Calculated properties

Calculations on Cr on In's site in In6WO12 (space group R-3) (in the growth that favours it most) with r2SCAN with HSE06 band edges yield a formation energy with Fermi level at valence band top (charge +3) of -4.73 eV, a formation energy with Fermi level at valence band top (charge +2) of -3.24 eV and a formation energy with Fermi level at valence band top (charge +1) of -1.41 eV.

Calculations on MgNiCuZn (space group F-43m) with DFT-r2SCAN yield a lattice constant a of 5.920 Å, a density of 6.785 g/cm³, a mean distance to the nearest neighbour of 2.563 Å, a shortest distance from Zn to its first shell of neighbours of 2.563 Å and a longest distance from Zn to its first shell of neighbours of 2.563 Å.

With DFT-r2SCAN, we obtain for orthorhombic Ti$_2$Cr (space group Cmcm, orthorhombic) (remark: With all its spins parallel, the crystal lies 50 meV per spin above this order in r2SCAN, which is far less than in the model. So its spins don't follow the model, and none of these values can be relied on) a Curie Weiss temperature of -1690 K.

With r2SCAN+SOC, we obtain for the hexagonal Pt$_2$Zn$_4$AlSi(11$\bar{2}$0) surface (space group P$\bar{6}$m2, hexagonal) (slab thickness = 10.4 Å) a calculated band gap of 0.0 eV.